Computed values

crystal & symmetry & case & functional & result & measured \\
\hline
MgZn4S3Te2 & I-4m2 & in the MgCd4S3Te2 lattice & HSE06 & theoretical smallest direct gap 1.690 eV & - \\
HfSnPtSe6 & R3 & at 1 GPa & r2SCAN+D3(BJ) & theoretical smallest direct gap 1.322 eV & - \\
Sn2PtSe6 & C2/m & - & HSE06 & theoretical smallest direct gap 1.619 eV & - \\
Cd4HgSeTe4 & Cm & (010) surface, 9.1 Å film & HISS & theoretical smallest direct gap 2.250 eV & - \\
BeSnPSb & Cc & - & HSE06 & theoretical smallest direct gap 0.890 eV; shear modulus (Hill average) 44.77 GPa; Young's modulus (Hill average) 109.3 GPa; Poisson's ratio (Hill average) 0.221; longitudinal speed of sound in a polycrystal 5.013 km/s; transverse speed of sound in a polycrystal 3.000 km/s & - \\
Li2TeF6 & P-31m & - & AM05 & theoretical smallest direct gap 4.320 eV & - \\
InBN2 & P-4m2 & at a pressure of 3 GPa & HSE06 & theoretical smallest direct gap 2.041 eV & - \\
wurtzite GaAs & P63mc & -0.5% biaxial strain in the (11-20) plane & MS2 & theoretical smallest direct gap 0.956 eV & unstrained GaAs (cubic, F-43m): band gap 1.4 eV (298 K) \\